Computed values

Sc2Te (Pnma, #62), single silicon impurity atom by r²SCAN (remark: it replaces Te) => solution energy at the solubility limit 0.00 eV, relaxation volume ΔV_rel -7.3 Å³ per solute atom
In2O6Te (P321, #150), Sn_In defect, Wyckoff 3f, x = 0.71, y = 0, z = 0.5, most favourable chemical potentials for this defect by r²SCAN with HSE06 band edges => formation energy with the Fermi level at midgap -1.03 eV